Calculated properties

Crystal, Symmetry, System, Theory, S_298.15 [J/(mol K)], measured
YRhH6, R-3m, -, DFT-PBEsol, 105.84, -
Cd₂SnS₃, "P3̄m1, trigonal", -, DFT-PBEsol, 235.32, -
Hf2MoRu, P4/mmm, -, DFT-PBEsol, 145.68, -
hcp elemental lead (Pb), -, initial structure: hcp, PET-OMAD-S (machine-learned potential), 66.06, Pb (Fm-3m): standard entropy = 64.81 J/(mol K) (298.15 K)
WRh, P4/mmm, -, PET-OMAD-S (machine-learned potential), 69.44, -
tetragonal zirconium oxide sulfide (ZrOS), "P4/nmm, tetragonal", -, PET-OMAD-S (machine-learned potential), 59.16, -
O3-NaScO2, R-3m, -, PET-OMAD-S (machine-learned potential), 74.00, -
Sc₂SbTe, "P4/mmm, tetragonal", -, DFT-PBEsol, 147.08, -
InAlPAs, "P3m1, trigonal", -, PET-OMAD-S (machine-learned potential), 122.32, -
NiAs-type baria (BaO), "P6₃/mmc, hexagonal", -, PET-OMAD-S (machine-learned potential), 68.46, BaO (Fm-3m): standard entropy = 70.2 J/(mol K) (298 K)
TaMo3, P4/mmm, -, DFT-PBEsol, 117.80, -
RuB (ruthenium monoboride), "P6̄m2, hexagonal", -, DFT-PBEsol, 31.22, -